First-principles data

- ordered MgZn0.25Cd0.75LaIn (P-43m): r2SCAN+D3(BJ)+SOC unit-cell volume (16 atoms) 402.2 Å³
- LaNi2P2 (lanthanum nickel phosphide) (I4/mmm): PET-OMAD-S (machine-learned potential) unit-cell volume 149.2 Å³, number of atoms in the cell 10, volume per atom 14.92 Å³
- Co11Si5 (cobalt silicide) (Pm-3m): SevenNet-0 (machine-learned potential) unit-cell volume (Z = 1) 169.9 Å³
- Ta4AlGe (tantalum aluminum germanide) (I422): PBE unit-cell volume (12 atoms) 205.2 Å³